First-principles data

| Compound | Symmetry | Theory | Remark | Net magnetic moment [μB/atom] |
|---|---|---|---|---|
| HfPdGe | F-43m | r2SCAN meta-GGA | - | 0.0 |
| Ba6Y2CoTa3O18 | R-3 | r2SCAN+rVV10 | - | 0.0 |
| Sr7CaRu8F48 | P-1 | r2SCAN meta-GGA | the magnetic order is undecided | 0.0 |
| Sc2NiAgC | P4/mmm | r2SCAN meta-GGA | - | 0.0 |